Calculated properties

[BEEF-vdW] monoclinic yttrium monosilicide (YSi) in P2_1/m: cell volume V = 86.11 Å³, number of atoms in the cell = 4, volume per atom = 21.53 Å³
[SOGGA11] hexagonal Co3 In3 Pd2 in P-62m: cell volume V = 139.3 Å³, number of atoms in the cell = 8, volume per atom = 17.42 Å³
[DFT (r2SCAN)] tetragonal Mn8 N1 in I4/mmm: cell volume V (18 atoms) = 244.8 Å³
[MACE-MPA-0+D3(BJ) (machine-learned potential)] tetragonal mercury(II) telluride (HgTe) in P4_2/mnm: cell volume V (Z = 4) = 300.0 Å³
[DFT (r2SCAN)] Co4PtGe in Amm2: cell volume V (12 atoms) = 145.4 Å³
[r2SCAN+D3(BJ)-ATM] tetragonal Pd1 W1 Zr6 in I4/mmm: cell volume V = 329.6 Å³, number of atoms in the cell = 16, volume per atom = 20.60 Å³
[DFT (r2SCAN)] ThCoC2 in Amm2: cell volume V = 105.0 Å³, number of formula units Z = 2
[DFT (PBE)] wurtzite aluminium antimonide: cell volume V (Z = 2) = 121.0 Å³
[MACE-MPA-0 (machine-learned potential)] cubic Co3 Ga1 in Fm-3m: cell volume V (Z = 4) = 185.9 Å³, volume per atom = 11.62 Å³
[DFT (PBEsol)] YSc3Sb4 in Pm-3m: cell volume V = 205.2 Å³, number of atoms in the cell = 8, volume per atom = 25.65 Å³
[DFT (r2SCAN)] cubic zinc(II) fluoride (ZnF2) in Fm-3m: cell volume V (12 atoms) = 124.0 Å³
[rev-vdW-DF2] AlBNAs in P3m1: cell volume V (Z = 1) = 55.88 Å³
[SCAN] VIrAl2 in P4/mmm: cell volume V = 54.89 Å³, number of atoms in the cell = 4
[PET-OMat-S (machine-learned potential)] orthorhombic As4 Ba1 Co2 Rh2 Sr1 in C222: cell volume V (20 atoms) = 405.3 Å³
[r2SCAN+rVV10] tetragonal Mg1 Te5 Zn4 in I-4: cell volume V = 582.4 Å³, number of formula units Z = 2
[DFT (r2SCAN)] Zn3MoN4 in Pmn21: cell volume V (Z = 2) = 194.1 Å³
[PET-OMat-S (machine-learned potential)] hexagonal barium platinate (BaPtO3) in P6_3/mmc: cell volume V (10 atoms) = 160.0 Å³
[r2SCAN-L] tetragonal Cl2 Cs2 F4 Pt1 in I4/mmm: cell volume V (18 atoms) = 403.1 Å³
[DFT (r2SCAN)] HfSi2 in I4/mmm: cell volume V = 95.47 Å³, number of formula units Z = 2
[DFT (r2SCAN)] orthorhombic Be1 La2 O4 in Pnma: cell volume V (Z = 4) = 427.0 Å³
[MACE-MPA-0 (machine-learned potential)] tetragonal ruthenium diselenide (RuSe2) in P4_2/mnm: cell volume V = 123.7 Å³, number of atoms in the cell = 6
[MACE-MPA-0 (machine-learned potential)] FeCu8 in I4/mmm (remark: not the ground state): cell volume V = 217.7 Å³, number of formula units Z = 2, volume per atom = 12.09 Å³
[DFT (r2SCAN)] orthorhombic Al3 Co1 Rh1 Ru1 in Amm2: cell volume V = 151.5 Å³, number of atoms in the cell = 12
[DFT (r2SCAN)] orthorhombic Pb1 Pt10 Si1 in Pmmm: cell volume V (Z = 1) = 188.1 Å³